α-Zn3(PO4)2 in C2/c, at 300 K by DFT (r2SCAN) => phonon frequency below which 50% of the heat is carried 48 cm-1, phonon frequency below which 90% of the heat is carried 116 cm-1
In7AlP8 in F-43m, at 300 K by r2SCAN+rVV10 => phonon frequency below which 50% of the heat is carried 46 cm-1, phonon frequency below which 90% of the heat is carried 78 cm-1
zinc(II) selenide in R3m, at 300 K by DFT (r2SCAN) => phonon frequency below which 50% of the heat is carried 45 cm-1, phonon frequency below which 90% of the heat is carried 101 cm-1
12R-Ba4CeMn3O12, at 300 K by r2SCAN+U => phonon frequency below which 50% of the heat is carried 65 cm-1, phonon frequency below which 90% of the heat is carried 273 cm-1
Sr2VN3 in C2/c, at 600 K by DFT (r2SCAN) => phonon frequency below which 50% of the heat is carried 89 cm-1, phonon frequency below which 90% of the heat is carried 449 cm-1
Tb2Co(SO4)2(TeO3)2 in P-1, at 300 K by r2SCAN+U => phonon frequency below which 50% of the heat is carried 43 cm-1
ScGeTaO6 in P42nm, at 600 K by DFT (r2SCAN) => phonon frequency below which 50% of the heat is carried 78 cm-1, phonon frequency below which 90% of the heat is carried 263 cm-1
K2Y4Cu4Se9 in C2/m, at 300 K by DFT (r2SCAN) => phonon frequency below which 50% of the heat is carried 35 cm-1, phonon frequency below which 90% of the heat is carried 103 cm-1